Calculated properties

K4Po3 [P63/mmc] | r2SCAN+rVV10 | unit-cell volume (Z = 2) 639.7 Å³ | volume per atom 45.69 Å³
CaCoIrB2 [I-4m2] | DFT (r2SCAN) | cell volume 137.5 Å³ | number of atoms in the cell 10
Sc2Cr4Al3C3 [C2/m] | DFT (r2SCAN) | conventional cell volume (Z = 2) 305.5 Å³ | volume per atom 12.73 Å³
HfVW2O10 [Cm] | DFT (PBEsol) | unit-cell volume 370.8 Å³ | number of formula units Z 2 | volume per atom 13.24 Å³
CdZn3S3Te [Cm] | WC | unit cell volume 367.4 Å³ | number of formula units Z 2
CaSnTe2 [C2/m] | r2SCAN+rVV10 | unit cell volume (Z = 4) 515.5 Å³
LuNi4B [P6/mmm] | DFT (PBE) | unit-cell volume 144.5 Å³ | number of formula units Z 2 | volume per atom 12.04 Å³
Ta2Ru3 [I4/mmm] | DFT (PBEsol) | unit cell volume (Z = 2) 153.6 Å³
BC2N [Pmm2] | r2SCAN+rVV10 | conventional cell volume (12 atoms) 69.48 Å³
CuAlNBr [R3m] | PET-OMat-S (machine-learned potential) | unit cell volume (hexagonal axes, 12 atoms) 206.4 Å³ | volume per atom 17.20 Å³
TiNb2Mo3 [Amm2] | r2SCAN+SOC | unit-cell volume (12 atoms) 197.5 Å³
MgHgGePbP4 [I-4] | rSCAN | volume of the unit cell 391.8 Å³ | number of formula units Z 2 | volume per atom 24.49 Å³
LiMoF6 [Fm-3m] | DFT (r2SCAN) | unit cell volume (32 atoms) 471.0 Å³
MgAlSbSe [Pca21] | r2SCAN+rVV10 | unit cell volume (Z = 4) 443.2 Å³ | volume per atom 27.70 Å³
Cs2HgI [Cmcm] | BEEF-vdW | unit cell volume (16 atoms) 992.0 Å³
InAl5Sb6 [C222] | hybrid DFT (HSE06) | unit-cell volume (24 atoms) 724.9 Å³